Calculated properties

When tetragonal ZrTi4Pd5 (No. 123) is calculated with r²SCAN, the plasma frequency is 4.30 eV, the square root of the mean-square Fermi velocity is 3.74 ×10⁵ m/s, the bulk resistivity × electron mean free path is 10.6 ×10⁻¹⁶ Ω m², the smallest intraband plasma frequency is 3.92 eV, the max. plasma freq. is 4.47 eV and the ρλ along the most favorable axis is 9.45 ×10⁻¹⁶ Ω m².